According to optPBE-vdW, the cesium lead oxide Cs2PbO3 (space group #36) has a unit cell volume (Z = 4) of 564.2 Å³ and a volume per atom of 23.51 Å³.
At the r2SCAN meta-GGA level, the lithium holmium cadmium phosphide LiHoCdP2 (space group #164) shows a unit cell volume (10 atoms) of 201.0 Å³.
According to r2SCAN meta-GGA, Y8FeGa2 (space group C2/m) has a unit cell volume of 594.9 Å³ and a number of formula units Z of 2.
According to PET-OMat-S (machine-learned potential), the rubidium copper gold bromide Rb2CuAuBr6 (space group #139) has a unit cell volume of 671.2 Å³, a number of formula units Z of 2 and a volume per atom of 33.56 Å³.
At the r²SCAN+U+rVV10 level, V2IClF4 (space group Pmma) shows a unit cell volume (Z = 2) of 303.7 Å³.
At the SevenNet-l3i5 (machine-learned potential) level, LaIr2Al2 intermetallic (space group #139) shows a unit cell volume of 192.1 Å³ and a number of formula units Z of 2.
According to r²SCAN+SOC, Ta4W5 intermetallic (space group #164) has a unit cell volume (9 atoms) of 150.1 Å³.
According to DFT (PBEsol), CdAu2Ga (space group P63/mmc) has a unit cell volume (Z = 2) of 146.2 Å³ and a volume per atom of 18.27 Å³.
According to r2SCAN meta-GGA, MgNb2Ru4Sn (space group R-3m) has a unit cell volume (hexagonal axes) of 372.7 Å³ and a number of formula units Z of 3.
According to PET-MAD-S 1.6 (machine-learned potential), the barium calcium platinum nitride BaCaPt2N2 (space group #115) has a unit cell volume of 113.4 Å³, a number of formula units Z of 1 and a volume per atom of 18.89 Å³.
At the r2SCAN meta-GGA level, CuAu-ordered GaAlN2 shows a unit cell volume (4 atoms) of 43.56 Å³.
At the AM05 level, the barium calcium silver sulfide BaCaAg4S4 (space group #12) shows a unit cell volume of 431.9 Å³ and a number of atoms in the cell of 20.
At the r2SCAN meta-GGA level, TaVCo4Mo2 intermetallic (space group #115) shows a unit cell volume of 102.0 Å³, a number of atoms in the cell of 8 and a volume per atom of 12.75 Å³.
According to MACE-MPA-0 (machine-learned potential), MoRuAl intermetallic (space group #187) has a unit cell volume (3 atoms) of 44.11 Å³ and a volume per atom of 14.70 Å³.
According to r2SCAN meta-GGA, HfMo3C2N2 (space group #166) has a unit cell volume (hexagonal axes) of 257.0 Å³ and a number of atoms in the cell of 24.
According to SevenNet-l3i5 (machine-learned potential), LuAsO3 (space group #167) has a unit cell volume (hexagonal axes, 30 atoms) of 409.4 Å³.
At the DFT (PBEsol) level, Al5InGa2N8 (space group Cm) shows a unit cell volume of 360.2 Å³ and a number of formula units Z of 2.
At the MACE-MPA-0 (a learned potential that was trained on PBE), at its own relaxed structure and not DFT's level, antifluorite Li2S (space group Fm-3m) shows a unit cell volume (Z = 4) of 188.0 Å³.
At the r2SCAN meta-GGA level, Ag2CdGeS2Te2 (space group #5) shows a unit cell volume of 433.8 Å³, a number of atoms in the cell of 16 and a volume per atom of 27.11 Å³.
According to r²SCAN+rVV10, the mercury cadmium sulfide Hg3CdS4 (space group #121) has a unit cell volume (16 atoms) of 407.2 Å³.
At the r2SCAN meta-GGA level, LaNi4Zn intermetallic (space group #187) shows a unit cell volume (Z = 1) of 87.24 Å³ and a volume per atom of 14.54 Å³.
At the DFT (PBEsol) level, the gallium tin bismuth arsenide Ga2Sn4BiAs (space group #82) shows a unit cell volume of 497.8 Å³, a number of formula units Z of 2 and a volume per atom of 31.11 Å³.
According to DFT (PBEsol), 15R-ZnS has a unit cell volume (hexagonal axes) of 576.7 Å³ and a number of formula units Z of 15.
According to HSE06+D3(BJ), VN2S6 (space group R3) has a unit cell volume (hexagonal axes, 27 atoms) of 441.0 Å³.